First-principles data

V4CuTe8 (F-43m, no. 216) / r²SCAN / conventional cell volume (52 atoms): 1326 Å³
Ag2O3 (Fdd2, no. 43) / PBE / cell volume (40 atoms): 529.9 Å³
Ge3C (P3m1, no. 156) / LDA / unit cell volume (Z = 1): 67.42 Å³
Sn2GeO6 (P42/mnm, no. 136) / r²SCAN / cell volume (18 atoms): 200.0 Å³